Calculated properties

Crystal; Symmetry; System; Method; Remark; Result
RuOCl2; Immm; -; r2SCAN+rVV10; -; "elastic constant (C11) 131 GPa; elastic constant (C12) 17.0 GPa; elastic constant (C13) 26.0 GPa; elastic constant (C22) 463 GPa; elastic constant (C23) 10.7 GPa; elastic constant (C33) 29.4 GPa"
Ca4Pd3Zn; Pmm2, orthorhombic; -; DFT (r2SCAN); -; "width of hyperbolic range 0.00 eV; mean interband ε2 from 800 to 2500 nm 29"
SrRhF6; R-3, rhombohedral; -; DFT (r2SCAN); -; elastic constant (C15) -1.4 GPa
trigonal SrZn2As2(0001) covered by Fe2P-type Pd2Si(10-10); -; -; r2SCAN+rVV10; -; "shortest distance across 2.49 Å; interface dipole 0.37 eV"
Tl4UPu3S8; R-3m, rhombohedral; -; r2SCAN+rVV10; -; magnetisation 0.49 T
Cs2Cu(SeO3)2; C2/m; -; DFT (r2SCAN); -; "energy above hull 53 meV/atom; cohesive energy 3.69 eV/atom; density 4.12 g/cm³"
CrFeCoPb; F-43m, cubic; -; MGGAC; doubtful: the cells may be in different spin or electronic states, so their differences needn't come from the stated change; "density of states within about 0.2 eV of the Fermi level 1.087 states/eV per atom; mean Fermi velocity 2.284 10⁵ m/s; spin polarisation near the Fermi level -34.71 %; largest spin moment on one atom 2.602 μB"
Ag2NiCr2S6; C2/m; -; r2SCAN shifted to the HSE06 gap; -; "refractive index at 589 nm (along c) 3.32; refractive index at 589 nm (along b) 3.51; refractive index at 589 nm (perpendicular to the bc plane) 4.31"
Rb2(SH)I; P21/m, monoclinic; -; r2SCAN+rVV10; -; "mean Bader basin volume (Rb) 30.2 Å³; mean Bader basin volume (H) 8.2 Å³; mean Bader basin volume (S) 41.2 Å³; mean Bader basin volume (I) 61.4 Å³"
CuRhO2; P63/mmc, hexagonal; -; DFT (r2SCAN); -; "rms displacement at 298 K (Cu, c) 0.063 Å; rms displacement at 298 K (Cu, perpendicular to c) 0.122 Å; rms displacement at 298 K (Rh, c) 0.060 Å; rms displacement at 298 K (Rh, perpendicular to c) 0.055 Å; rms displacement at 298 K (O, c) 0.067 Å; rms displacement at 298 K (O, perpendicular to c) 0.073 Å"
LuCrO4; I4122, tetragonal; -; hybrid DFT (HSE06); -; theoretical least direct gap 2.27 eV
filled skutterudite CeRu4As12; -; -; hybrid DFT (HSE06); -; sizes of the largest moments within atomic spheres (Ce) 1.01 μB
Sn2GeSSe5; P3m1, trigonal; -; mBEEF; -; hole mass (harmonic mean over directions) 0.612 m_e
ordered Nb3Te0.5S0.5; F4132, cubic; m/n superlattice, m = 2, n = 2; DFT (r2SCAN); -; volume 17 Å³ per atom
MgRuO4; Pnc2, orthorhombic; -; DFT (r2SCAN); -; states at the Fermi level 0.28 per eV per atom
Cu2Ga2Te3S; C2; V on Cu's site; hybrid DFT (HSE06); -; "transition level above valence band (+1/0) 1.18 eV; transition level below conduction band (+1/0) 0.30 eV"
Cd2ZnS3(100); Cmc21, orthorhombic; -; r2SCAN+rVV10; -; surface energy 0.6 J/m²
BiGa2AlN4; I-4, tetragonal; -; SevenNet-l3i5 (machine-learned potential); doubtful: the cell is unstable against strain in DFT; bulk modulus 150 GPa
Sc8C5; C2/m; -; DFT (r2SCAN); -; "interband ε2 (0.5 eV) 20; interband ε2 (0.75 eV) 13; interband ε2 (1 eV) 8.4; interband ε2 (1.25 eV) 9.8; interband ε2 (1.5 eV) 13; interband ε2 (2 eV) 11"
Cd2GaNbO6; P21/c, monoclinic; -; r2SCANh; without LO-TO splitting; highest zone-center phonon 800 cm⁻¹
HfVRhAl; F-43m, cubic; -; r2SCAN+SOC; -; "orbital moments (spins along a, Hf) 0.004 μB; orbital moments (spins along a, V) -0.046 μB; orbital moments (spins along a, Rh) -0.004 μB"
CO (carbon monoxide); P213, cubic; -; rev-vdW-DF2; -; volume 21 Å³ per atom
CaAg2ZrF8; I-4, tetragonal; -; DFT (r2SCAN); -; "electronic permittivity 2.65; ionic permittivity 11.6; refractive index 1.63; birefringence 0.023; reflectance below the gap 0.057; electronic polarisability 14.3 Å³ per formula unit"
Sc2GeSb; Cmcm; -; DFT (r2SCAN); -; theoretical band gap 0.0 eV